Simulation summary

MgSi₂Y₂ (space group No. 127) by r2SCAN meta-GGA → unit cell volume (Z = 2) 217.7 Å³
Pb₂S₄SnZn (space group No. 25) by PET-OMAD-S (machine-learned potential) → unit cell volume 182.1 Å³, number of atoms in the cell 8
monoclinic Cu₂GeS₃ by r2SCAN meta-GGA → unit cell volume 438.2 Å³, number of formula units Z 4
CeOTe (space group No. 216) by MACE-MPA-0 (machine-learned potential) → unit cell volume 315.1 Å³, number of formula units Z 4
BaPtSb (space group No. 187) by r2SCAN+rVV10 → unit cell volume (Z = 1) 87.96 Å³
NiCuAl2 (space group P4/mmm) by SevenNet-0 (machine-learned potential) (remark: doubtful: it relaxed to a cell whose proportions differ from the given one's by over 8%) → unit cell volume (4 atoms) 51.17 Å³
BiO₆Sn₂Ta (space group No. 123) by MACE-MPA-0 (machine-learned potential) → unit cell volume 154.4 Å³, number of formula units Z 1
AgBr₅K₂Mn (space group No. 36) by r2SCAN+U+rVV10 → unit cell volume 1043 Å³, number of atoms in the cell 36